[r2SCAN+D3(BJ)-ATM+SOC] hexagonal Y₂NbCu₆ in P6/mmm, hexagonal: unit cell volume (Z = 1) = 141.7 Å³
[r2SCAN+rVV10] Zn3O2Se in P3: unit cell volume (Z = 12) = 1075 Å³
[PBE] orthorhombic In₂GaAs₃ in Imm2, orthorhombic: unit cell volume (12 atoms) = 330.4 Å³
[r2SCAN] cubic Pt₆CuBe in Fm3̄m, cubic: unit cell volume (32 atoms) = 453.8 Å³, volume per atom = 14.18 Å³
[HSE06+D3] ytterbium gallium garnet (Yb₃Ga₅O₁₂): unit cell volume = 1776 Å³, number of formula units Z = 8
[r2SCAN] Mg2Pd4Si in P4/mmm: unit cell volume (Z = 1) = 108.9 Å³
[PBE] trigonal lanthanum scandium oxide (LaScO₃) in P3m1, trigonal: unit cell volume = 70.70 Å³, number of formula units Z = 1, volume per atom = 14.14 Å³
[r2SCAN] orthorhombic VPd₂Ag in Cmmm, orthorhombic: unit cell volume (8 atoms) = 120.2 Å³
[r2SCAN] monoclinic ScHfGe₄ in C2/m, monoclinic: unit cell volume (24 atoms) = 432.0 Å³
[r2SCAN] TcRu3 in Pmmn: unit cell volume (8 atoms) = 109.1 Å³
[PBEsol] rhombohedral PdNiF₂ in R3̄m, rhombohedral: unit cell volume (hexagonal axes) = 148.9 Å³, number of atoms in the cell = 12
[SevenNet-l3i5 (machine-learned potential)] orthorhombic SiGe₃O₈ in Immm, orthorhombic: unit cell volume = 222.1 Å³, number of formula units Z = 2, volume per atom = 9.254 Å³
[r2SCAN] cubic cesium hexaiodozirconate (Cs₂ZrI₆) in Fm3̄m, cubic: unit cell volume = 1652 Å³, number of formula units Z = 4, volume per atom = 45.88 Å³
[r2SCAN] cubic Na₂Sr₆Ni in Fm3̄m, cubic: unit cell volume = 1687 Å³, number of formula units Z = 4
[r2SCAN] hexagonal FeAl₆Si₂ in P6̄2m, hexagonal: unit cell volume = 136.4 Å³, number of formula units Z = 1, volume per atom = 15.16 Å³
[HSE06] Rb2NaInBr4 in P2/m: unit cell volume (Z = 1) = 298.9 Å³, volume per atom = 37.37 Å³
[PBEsol] tetragonal BaAl₂ZrO₆ in P4/mmm, tetragonal: unit cell volume = 104.5 Å³, number of atoms in the cell = 10
[GFN1-xTB (tight binding)] fcc palladium: unit cell volume = 63.25 Å³, number of atoms in the cell = 4
[EAM (force field)] tetragonal WMo₂Co₂ in I4mm, tetragonal: unit cell volume = 142.0 Å³, number of atoms in the cell = 10
[r2SCAN+rVV10] monoclinic Mn₃FeB₂C₂ in Pm, monoclinic: unit cell volume = 68.11 Å³, number of atoms in the cell = 8, volume per atom = 8.514 Å³
[r2SCAN] tetragonal CaNi₂GaSi in I4mm, tetragonal: unit cell volume (10 atoms) = 158.9 Å³, volume per atom = 15.89 Å³
[r2SCAN] Mn4Pd3Au8 in P4/mmm: unit cell volume = 253.8 Å³, number of atoms in the cell = 15
[SevenNet-l3i5 (machine-learned potential)] hexagonal FeCo in P6̄m2, hexagonal: unit cell volume = 22.07 Å³, number of atoms in the cell = 2
[r2SCAN] monoclinic MgZnZrSiN₄ in Pc, monoclinic: unit cell volume (Z = 2) = 193.6 Å³